First-principles data

Within r2SCAN + SOC, TlBS3 (P21/c) is found to have a undoped conductivity over relaxation time (900 K) of 7.8e-05 ×10¹⁸ per Ω m s.
rutile lead(IV) oxide was studied in r2SCAN + SOC (remark: The undoped crystal's own electrons and holes change the coefficient by 10 μV/K or more up to 10²⁰ per cm³ at 300 K, up to 10²¹ at 600 K and up to 10²¹ at 900 K, and the second set's often at heavier doping and lower temperature too. Those values, of which some even have their sign reversed, hang on the overlap, and on giving electrons and holes the same relaxation time. r2SCAN can close a real gap), where its undoped conductivity over relaxation time (a, 300 K) equals 8.5 ×10¹⁸ per Ω m s, its undoped conductivity over relaxation time (a, 600 K) equals 15 ×10¹⁸ per Ω m s, its undoped conductivity over relaxation time (a, 900 K) equals 20 ×10¹⁸ per Ω m s, its undoped conductivity over relaxation time (c, 300 K) equals 11 ×10¹⁸ per Ω m s, its undoped conductivity over relaxation time (c, 600 K) equals 18 ×10¹⁸ per Ω m s and its undoped conductivity over relaxation time (c, 900 K) equals 24 ×10¹⁸ per Ω m s.
Y2CH2 (P-3m1) was studied in HSE06 + SOC, where its undoped conductivity over relaxation time (a, 300 K) equals 11 ×10¹⁸ per Ω m s, its undoped conductivity over relaxation time (a, 600 K) equals 13 ×10¹⁸ per Ω m s, its undoped conductivity over relaxation time (a, 900 K) equals 16 ×10¹⁸ per Ω m s, its undoped conductivity over relaxation time (c, 300 K) equals 16 ×10¹⁸ per Ω m s, its undoped conductivity over relaxation time (c, 600 K) equals 19 ×10¹⁸ per Ω m s and its undoped conductivity over relaxation time (c, 900 K) equals 23 ×10¹⁸ per Ω m s.
BaAg2SiSe2S2 (C2) was studied in r2SCAN + SOC, where its undoped conductivity over relaxation time (best conducting, 600 K) equals 0.00011 ×10¹⁸ per Ω m s, its undoped conductivity over relaxation time (best conducting, 900 K) equals 0.0061 ×10¹⁸ per Ω m s, its undoped conductivity over relaxation time (second, 600 K) equals 8e-05 ×10¹⁸ per Ω m s, its undoped conductivity over relaxation time (second, 900 K) equals 0.0046 ×10¹⁸ per Ω m s, its undoped conductivity over relaxation time (third, 600 K) equals 5.1e-05 ×10¹⁸ per Ω m s and its undoped conductivity over relaxation time (third, 900 K) equals 0.0030 ×10¹⁸ per Ω m s.
Within HSE06 + SOC, half-Heusler TaRhSn is found to have a undoped conductivity over relaxation time (900 K) of 0.0017 ×10¹⁸ per Ω m s.
Within HSE06 + SOC, Ca4Sb2S (I-42d) is found to have a undoped conductivity over relaxation time (a, 900 K) of 0.00026 ×10¹⁸ per Ω m s and a undoped conductivity over relaxation time (c, 900 K) of 0.00033 ×10¹⁸ per Ω m s.
Sr2ZnAsN (P21/m) was studied in r2SCAN + SOC (remark: The undoped crystal's own electrons and holes change the coefficient by 10 μV/K or more up to 10¹⁸ per cm³ at 900 K, and the second set's often at heavier doping and lower temperature too. Those values hang on the gap, and on giving electrons and holes the same relaxation time. r2SCAN usually makes a gap too narrow), where its undoped conductivity over relaxation time (600 K) equals 0.00031 ×10¹⁸ per Ω m s and its undoped conductivity over relaxation time (900 K) equals 0.018 ×10¹⁸ per Ω m s.
SnGeS2 (Pmc21) was studied in r2SCAN + SOC (remark: The undoped crystal's own electrons and holes change the coefficient by 10 μV/K or more up to 10¹⁸ per cm³ at 900 K, and the second set's often at heavier doping and lower temperature too. Those values hang on the gap, and on giving electrons and holes the same relaxation time. r2SCAN usually makes a gap too narrow. HSE06 gives these bands a gap of 1.28 eV), where its undoped conductivity over relaxation time (a, 600 K) equals 0.00017 ×10¹⁸ per Ω m s, its undoped conductivity over relaxation time (a, 900 K) equals 0.010 ×10¹⁸ per Ω m s, its undoped conductivity over relaxation time (b, 600 K) equals 0.00018 ×10¹⁸ per Ω m s, its undoped conductivity over relaxation time (b, 900 K) equals 0.011 ×10¹⁸ per Ω m s, its undoped conductivity over relaxation time (c, 600 K) equals 0.00017 ×10¹⁸ per Ω m s and its undoped conductivity over relaxation time (c, 900 K) equals 0.013 ×10¹⁸ per Ω m s.
RbBiSiS4 (P21/c) was studied in r2SCAN + SOC, where its undoped conductivity over relaxation time (best conducting, 900 K) equals 0.00016 ×10¹⁸ per Ω m s, its undoped conductivity over relaxation time (second, 900 K) equals 0.00011 ×10¹⁸ per Ω m s and its undoped conductivity over relaxation time (third, 900 K) equals 1e-05 ×10¹⁸ per Ω m s.
Mo2TeSe2S (P3m1) was studied in r2SCAN + SOC (remark: The undoped crystal's own electrons and holes change the coefficient by 10 μV/K or more up to 10²⁰ per cm³ at 300 K, up to 10²⁰ at 600 K and up to 10²¹ at 900 K, and the second set's often at heavier doping and lower temperature too. Those values hang on the overlap, and on giving electrons and holes the same relaxation time. r2SCAN can close a real gap. HSE06 gives these bands no gap), where its undoped conductivity over relaxation time (a, 300 K) equals 7.9 ×10¹⁸ per Ω m s, its undoped conductivity over relaxation time (a, 600 K) equals 11 ×10¹⁸ per Ω m s and its undoped conductivity over relaxation time (a, 900 K) equals 14 ×10¹⁸ per Ω m s.
Zr2RuPtSb2 (I-42d) was studied in r2SCAN + SOC (remark: The undoped crystal's own electrons and holes change the coefficient by 10 μV/K or more up to 10¹⁸ per cm³ at 900 K, and the second set's often at heavier doping and lower temperature too. Those values hang on the gap, and on giving electrons and holes the same relaxation time. HSE06 gives these bands a gap of 1.59 eV), where its undoped conductivity over relaxation time (a, 600 K) equals 2.6e-05 ×10¹⁸ per Ω m s, its undoped conductivity over relaxation time (a, 900 K) equals 0.0042 ×10¹⁸ per Ω m s and its undoped conductivity over relaxation time (c, 900 K) equals 0.0024 ×10¹⁸ per Ω m s.
Within r2SCAN + SOC, NaCu3Te2 (R-3m) (remark: The undoped crystal's own electrons and holes change the coefficient by 10 μV/K or more up to 10¹⁸ per cm³ at 600 K and up to 10¹⁹ at 900 K, and the second set's often at heavier doping and lower temperature too. Those values, of which some even have their sign reversed, hang on the gap, and on giving electrons and holes the same relaxation time. r2SCAN usually makes a gap too narrow. HSE06 gives these bands a gap of 0.79 eV) is found to have a undoped conductivity over relaxation time (a, 300 K) of 0.00042 ×10¹⁸ per Ω m s, a undoped conductivity over relaxation time (a, 600 K) of 0.057 ×10¹⁸ per Ω m s, a undoped conductivity over relaxation time (a, 900 K) of 0.38 ×10¹⁸ per Ω m s, a undoped conductivity over relaxation time (c, 300 K) of 0.00029 ×10¹⁸ per Ω m s, a undoped conductivity over relaxation time (c, 600 K) of 0.049 ×10¹⁸ per Ω m s and a undoped conductivity over relaxation time (c, 900 K) of 0.37 ×10¹⁸ per Ω m s.
RhSbP (P21/c) was studied in HSE06 + SOC, where its undoped conductivity over relaxation time (best conducting, 600 K) equals 0.015 ×10¹⁸ per Ω m s, its undoped conductivity over relaxation time (best conducting, 900 K) equals 0.33 ×10¹⁸ per Ω m s, its undoped conductivity over relaxation time (second, 600 K) equals 0.0080 ×10¹⁸ per Ω m s, its undoped conductivity over relaxation time (second, 900 K) equals 0.17 ×10¹⁸ per Ω m s, its undoped conductivity over relaxation time (third, 600 K) equals 0.0056 ×10¹⁸ per Ω m s and its undoped conductivity over relaxation time (third, 900 K) equals 0.14 ×10¹⁸ per Ω m s.
Ca5As3F (I4/mcm) was studied in r2SCAN + SOC, where its undoped conductivity over relaxation time (a, 600 K) equals 2.9e-05 ×10¹⁸ per Ω m s, its undoped conductivity over relaxation time (a, 900 K) equals 0.0037 ×10¹⁸ per Ω m s, its undoped conductivity over relaxation time (c, 600 K) equals 1.2e-05 ×10¹⁸ per Ω m s and its undoped conductivity over relaxation time (c, 900 K) equals 0.0014 ×10¹⁸ per Ω m s.
SrAg2Te2 (P-3m1) was studied in r2SCAN + SOC, where its undoped conductivity over relaxation time (600 K) equals 1.7e-05 ×10¹⁸ per Ω m s and its undoped conductivity over relaxation time (900 K) equals 0.0018 ×10¹⁸ per Ω m s.
BaAg2ZrS4 (I222) was studied in HSE06 + SOC, where its undoped conductivity over relaxation time (900 K) equals 0.00028 ×10¹⁸ per Ω m s.
Within HSE06 + SOC, Bi2Sn2Te5 (P-3m1) is found to have a undoped conductivity over relaxation time (a, 300 K) of 2.6 ×10¹⁸ per Ω m s, a undoped conductivity over relaxation time (a, 600 K) of 7.4 ×10¹⁸ per Ω m s, a undoped conductivity over relaxation time (a, 900 K) of 12 ×10¹⁸ per Ω m s, a undoped conductivity over relaxation time (c, 300 K) of 1.0 ×10¹⁸ per Ω m s, a undoped conductivity over relaxation time (c, 600 K) of 2.9 ×10¹⁸ per Ω m s and a undoped conductivity over relaxation time (c, 900 K) of 4.7 ×10¹⁸ per Ω m s.
In3GaN4 (Cm) was studied in r2SCAN + SOC (remark: The undoped crystal's own electrons and holes change the coefficient by 10 μV/K or more up to 10¹⁹ per cm³ at 600 K and up to 10²⁰ at 900 K, and the second set's often at heavier doping and lower temperature too. Those values, of which some even have their sign reversed, hang on the gap, and on giving electrons and holes the same relaxation time. r2SCAN usually makes a gap too narrow. HSE06 gives these bands a gap of 1.02 eV), where its undoped conductivity over relaxation time (third, 300 K) equals 0.0027 ×10¹⁸ per Ω m s, its undoped conductivity over relaxation time (third, 600 K) equals 0.19 ×10¹⁸ per Ω m s and its undoped conductivity over relaxation time (third, 900 K) equals 0.88 ×10¹⁸ per Ω m s.
Within HSE06 + SOC, Nb2Ru3Sn2 (R3m) is found to have a undoped conductivity over relaxation time (a, 600 K) of 0.010 ×10¹⁸ per Ω m s, a undoped conductivity over relaxation time (a, 900 K) of 0.18 ×10¹⁸ per Ω m s, a undoped conductivity over relaxation time (c, 600 K) of 0.011 ×10¹⁸ per Ω m s and a undoped conductivity over relaxation time (c, 900 K) of 0.19 ×10¹⁸ per Ω m s.
kesterite CZGS was studied in r2SCAN + SOC (remark: The undoped crystal's own electrons and holes change the coefficient by 10 μV/K or more up to 10¹⁸ per cm³ at 900 K, and the second set's often at heavier doping and lower temperature too. Those values hang on the gap, and on giving electrons and holes the same relaxation time. r2SCAN usually makes a gap too narrow. HSE06 gives these bands a gap of 1.91 eV), where its undoped conductivity over relaxation time (a, 600 K) equals 0.00028 ×10¹⁸ per Ω m s, its undoped conductivity over relaxation time (a, 900 K) equals 0.016 ×10¹⁸ per Ω m s, its undoped conductivity over relaxation time (c, 600 K) equals 0.00027 ×10¹⁸ per Ω m s and its undoped conductivity over relaxation time (c, 900 K) equals 0.014 ×10¹⁸ per Ω m s.
Within r2SCAN + SOC, AsS2 (P21) is found to have a undoped conductivity over relaxation time (900 K) of 0.00095 ×10¹⁸ per Ω m s.
Ag2AuAsS4 (I-4) was studied in HSE06 + SOC, where its undoped conductivity over relaxation time (a, 600 K) equals 0.0013 ×10¹⁸ per Ω m s, its undoped conductivity over relaxation time (a, 900 K) equals 0.042 ×10¹⁸ per Ω m s, its undoped conductivity over relaxation time (c, 600 K) equals 0.0012 ×10¹⁸ per Ω m s and its undoped conductivity over relaxation time (c, 900 K) equals 0.039 ×10¹⁸ per Ω m s.
Within HSE06 + SOC, NaNbS2 (P63/mmc) is found to have a undoped conductivity over relaxation time (a, 600 K) of 0.00013 ×10¹⁸ per Ω m s, a undoped conductivity over relaxation time (a, 900 K) of 0.0094 ×10¹⁸ per Ω m s, a undoped conductivity over relaxation time (c, 600 K) of 0.00020 ×10¹⁸ per Ω m s and a undoped conductivity over relaxation time (c, 900 K) of 0.013 ×10¹⁸ per Ω m s.
LaZnSbO (P4/nmm) was studied in r2SCAN + SOC (remark: The undoped crystal's own electrons and holes change the coefficient by 10 μV/K or more up to 10¹⁹ per cm³ at 300 K, up to 10²⁰ at 600 K and up to 10²⁰ at 900 K, and the second set's often at heavier doping and lower temperature too. Those values, of which some even have their sign reversed, hang on the gap, and on giving electrons and holes the same relaxation time. r2SCAN can close a real gap. HSE06 gives these bands a gap of 0.36 eV), where its undoped conductivity over relaxation time (a, 300 K) equals 1.5 ×10¹⁸ per Ω m s, its undoped conductivity over relaxation time (a, 600 K) equals 4.6 ×10¹⁸ per Ω m s, its undoped conductivity over relaxation time (a, 900 K) equals 8.7 ×10¹⁸ per Ω m s, its undoped conductivity over relaxation time (c, 300 K) equals 0.12 ×10¹⁸ per Ω m s, its undoped conductivity over relaxation time (c, 600 K) equals 0.26 ×10¹⁸ per Ω m s and its undoped conductivity over relaxation time (c, 900 K) equals 0.39 ×10¹⁸ per Ω m s.